Crystal	Space group	System	Theory	Remark	Result
fluorite CaF2	-	La substitutional on Ca complexed with an O substitutional on F	DFT (r2SCAN)	-	metastable transition level above valence band (0/-1) 8.12 eV
hexagonal La2O3	P-3m1	vacancy of La next to a vacancy of O	DFT (r2SCAN)	the host may rearrange around v_La–v_O(+1); the host may rearrange around v_La–v_O(0)	metastable transition level above valence band (+1/0) 1.00 eV
HfZrO4	#7	La substitutional on Hf complexed with a W substitutional on Hf, ordered alloy phase	hybrid DFT (HSE06)	-	metastable transition level above valence band (-2/-3) 5.04 eV; metastable transition level below conduction band (-2/-3) 0.54 eV
α-Al2O3	-	C substitutional on Al complexed with a C substitutional on Al	hybrid DFT (HSE06)	C_Al–C_Al(-6) may not be converged	metastable transition level above valence band (-5/-6) 6.11 eV; metastable transition level below conduction band (-5/-6) 1.99 eV